Computed values

compound  space group  functional  distance from oxygen to the closest atom in its first coordination shell [angstrom]  longest center-to-vertex distance in the O coordination polyhedron [angstrom]
Pt<sub>2</sub>PbSrBa<sub>2</sub>O<sub>6</sub>  Cm  DFT-HSE06  2.016  2.064